First-principles data

crystal	space group	case	functional	remark	result
Ba2Na4Sn2SeS5Te2	Cm	-	M06-SX	-	theoretical lowest direct bandgap 3.214 eV
CaLaNO	R3m, no. 160	on the lattice of SrLaNO	hybrid DFT (HSE06)	-	theoretical lowest direct bandgap 3.080 eV
Sn2Zn2SeTe3	P3m1	-	PBE0	-	theoretical lowest direct bandgap 1.863 eV
AgMgRhH6	F-43m	on the lattice of NaMgRhH6	TPSSh	-	theoretical lowest direct bandgap 4.151 eV
Cu2ScAlSe4	I-42m, no. 121	-	mBJ	-	theoretical lowest direct bandgap 1.503 eV
Mg3Cd3Se2Te4	P3m1, no. 156	-1% biaxial strain in the (0001) plane	hybrid DFT (HSE06)	-	theoretical lowest direct bandgap 1.701 eV
ZnInPO	Pmc21, no. 26	-2.25% uniaxial strain along [100], other dimensions held	hybrid DFT (HSE06)	doubtful	theoretical lowest direct bandgap 0.414 eV
Sr2HfS4	I4/mmm, no. 139	on the lattice of Ba2HfS4	hybrid DFT (HSE06)	-	theoretical lowest direct bandgap 1.878 eV; optical transition energy (median) 6.061 eV